Calculations on C₆H₉NO₃ in Pca2₁, No. 29 with r²SCAN+rVV10 yield an electron effective mass for density of states calculations of 8.2 m₀, a CB effective density of states at 300 K of 5.9e+20 cm⁻³, an energy offset of the second conduction band from the first of 0.00 eV, an effective mass of holes of 4.7 m₀, a m_dh* of 3.9 m₀ and an effective density of states in the valence band at 300 K of 1.9e+20 cm⁻³.

Calculations on hole transport in Ba₃ZrTi₂O₉ in P3̄m1, No. 164 with r²SCAN+SOC yield a Seebeck coefficient S at T = 600 K and doping concentration 1e+18 cm⁻³ of 814 uV/K, a Seebeck coefficient S at T = 600 K and doping concentration 1e+19 cm⁻³ of 615 uV/K, a Seebeck coefficient S at T = 600 K and doping concentration 1e+20 cm⁻³ of 417 uV/K and a Seebeck coefficient S at T = 600 K and doping concentration 1e+21 cm⁻³ of 220 uV/K.

With r²SCAN with HSE06 band edges, we obtain for an O-site vacancy in Nb₂O₂(SO₄)₃ in Pna2₁, No. 33 (site 4a at 0.12 0.65 0.23) a full width at half maximum of the emission band at 300 K for hole capture at charge +1 of 0.81 eV.

Calculations on RhIr2Sn4 in R-3m with r2SCAN yield a width of the photon-energy range with hyperbolic dispersion of 0.00 eV and a mean imaginary dielectric constant ε₂ due to interband transitions at wavelengths of 800 to 2500 nm of 29.

With r²SCAN with HSE06 band edges, we obtain for P-site Se in alpha-zinc diphosphide in P4₃2₁2, No. 96 (site 8b at 0.01 0.02 0.37) a full width at half maximum of the emission band at 300 K for hole capture at charge 0 of 0.43 eV.

With r²SCAN with HSE06 band edges, we obtain for the Eu–ZnTe(001) interface (remark: this method failed a lab check: a barrier's change between two contacts on one III–V crystal; this method failed a lab check: a barrier's change between two nitrides or other such compounds on Si or Ge) an n-type barrier height of 0.68 eV and a p-type barrier height of 1.27 eV.

With r²SCAN+U, we obtain for Na₂Co(SeO₄)₂·2H₂O in P1̄, No. 2 an average Bader volume of Na of 8.7 Å3, an average Bader volume of Co of 9.3 Å3, an average Bader volume of H of 1.5 Å3, an average Bader volume of Se of 8.2 Å3 and an average Bader volume of O of 15.6 Å3.

Calculations on SrPbSn₂O₆ in P4₂/mcm, No. 132 with HSE06 yield a ΔE relative to the I4̄2m configuration of 1.563 meV per atom.

Calculations on Mg8IrAu2 in C2/m with r2SCAN yield an ε_2^inter(3 eV) of 8.6 and an ε_2^inter(5 eV) of 3.6.

Calculations on amorphous Si54B36Zn10 oxide with r²SCAN+rVV10 (remark: a learned potential made the glass; the cells have voids; this method failed its lab check; its conductivities tend to be low) yield an Allen-Feldman thermal conductivity at 100 K of 0.384 W/m·K, an Allen-Feldman thermal conductivity at 150 K of 0.518 W/m·K, an Allen-Feldman thermal conductivity at 200 K of 0.613 W/m·K, an Allen-Feldman thermal conductivity at 250 K of 0.684 W/m·K, an Allen-Feldman thermal conductivity at 400 K of 0.819 W/m·K and an Allen-Feldman thermal conductivity at 500 K of 0.871 W/m·K.

Calculations on TaAu₅ in P4/mmm, No. 123 (+0.75% uniaxial strain along [100]) with EAM (force field) yield a strain energy per atom of 0.321 meV per atom and a stress along the uniaxial loading direction (positive for tension) of 0.770 GPa.

With LDA, we obtain for BaPdGe₃ in I4mm, No. 107 (-3% uniaxial strain along [110]) an electronic density of states near the Fermi level (within about 0.2 eV) of 0.352 states/eV per atom, a strain energy per atom of 6.224 meV per atom and a stress along the uniaxial loading direction (positive for tension) of -3.279 GPa.

With r²SCAN+U, we obtain for Ca₂Ni₃O₈ in C2/m, No. 12 a bulk modulus divided by modulus of rigidity of 2.41, a longitudinal elastic wave velocity (v_l) of 7.17 km/s, a sound velocity v_T (shear mode) of 3.70 km/s, an average elastic wave velocity v_m of 4.14 km/s, a θ_D of 554 K and a minimum lattice thermal conductivity of 1.6 W/m·K.

Calculations on electrons in the conduction band of Ba₂MgBi₂ in Ibam, No. 72 with HSE06+SOC yield a Seebeck coefficient S at T = 300 K and doping concentration 1e+18 cm⁻³ of -419 uV/K, a Seebeck coefficient S at T = 300 K and doping concentration 1e+19 cm⁻³ of -230 uV/K, a Seebeck coefficient S at T = 300 K and doping concentration 1e+20 cm⁻³ of -106 uV/K and a Seebeck coefficient S at T = 300 K and doping concentration 1e+21 cm⁻³ of -42 uV/K.

Calculations on Ba₃PtBi₃ in C2/m, No. 12 with r²SCAN+rVV10 yield a nearest-neighbour bond length d(Pt–Bi) of 2.76 Å, a closest Bi–Bi contact distance of 3.02 Å and a nearest-neighbour bond length d(Ba–Bi) of 3.45 Å.

Calculations on Al₃InSi₂S₂ in C2, No. 5 with mBEEF (remark: doubtful) yield a harmonic mean of the directional hole effective masses of 0.709 m₀.

With r2SCAN, we obtain for VCr₃ in Fm3̄m, No. 225 an unscreened Drude ħω_p of 5.13 eV, an energy of the lowest plasmon mode of 10.15 eV, a percentage of solar radiation absorbed by an opaque slab of 45 %, a T_vis of a 10 nm film of 13 % and a mean imaginary dielectric constant ε₂ due to interband transitions at wavelengths of 800 to 2500 nm of 12.

With r²SCAN+rVV10, we obtain for C₆H₂₁Cl₃N₂ in P2₁, No. 4 an energy above the convex hull of 89 meV per atom, a cohesive energy of 3.74 eV/atom and a density of 1.26 g cm⁻³.

With r2SCAN, we obtain for NdCrOSe2 in C2/m an arithmetic mean of the phonon frequencies of 214 cm^-1, a Debye temperature from the first moment of the phonon density of states of 410 K, a largest phonon band gap of 70 cm^-1, a zero-point vibrational energy (ZPVE) of 39.7 meV per atom and a c_V(298 K) of 0.303 J g⁻¹ K⁻¹.

Calculations on Sr₂ScPt₃Ge₄ in P4̄m2, No. 115 with r2SCAN yield a width of the photon-energy range with hyperbolic dispersion of 0.00 eV and a mean imaginary dielectric constant ε₂ due to interband transitions at wavelengths of 800 to 2500 nm of 29.

Calculations on disodium hexatitanate (Na₂Ti₆O₁₃) in C2/m, No. 12 with r²SCAN shifted to the HSE06 gap yield a refractive index n_a at 589 nm of 2.13, a b-axis refractive index at 589 nm of 2.14 and a RI (λ = 589 nm, ⊥ ab plane) of 2.25.

With r2SCAN, we obtain for MgIrPdGa in Pmmm, No. 47 a width of the photon-energy range with hyperbolic dispersion of 0.00 eV and a mean imaginary dielectric constant ε₂ due to interband transitions at wavelengths of 800 to 2500 nm of 25.

Calculations on Mg₂Hf₃Pt₃ in P6₃/mcm, No. 193 with r2SCAN yield a product of resistivity and electron mean free path along the least favourable axis of 19.1 ×10⁻¹⁶ Ω m².

With HSE06, we obtain for interstitial Al in monoclinic ZrO2 in P21/c (remark: further charges may be stable) a (+3/+1) CTL above the VBM of 4.34 eV and a (+3/+1) CTL below the CBM of 0.92 eV.